{"formula": "NaSnGaF6", "sg": "P312", "xc": "r²SCAN", "unit cell volume (Z = 1) [Å³]": 129.0}
{"formula": "tetragonal Co₂NiCu", "sg": "I4̄m2, No. 119", "xc": "GGA-PBEsol", "conventional cell volume (8 atoms) [Å³]": 84.97, "volume per atom [Å³]": 10.62}
{"formula": "monoclinic ScIn₃Ga₄O₁₂", "sg": "C2/m, No. 12", "xc": "HSE", "cell volume (40 atoms) [Å³]": 454.5}
{"formula": "tetragonal Na₂LiSbSe₄", "sg": "I4̄, No. 82", "xc": "LDA", "remark": "doubtful: it relaxed to a cell whose proportions differ from the given one's by over 8%", "unit cell volume [Å³]": 412.5, "number of formula units Z": 2}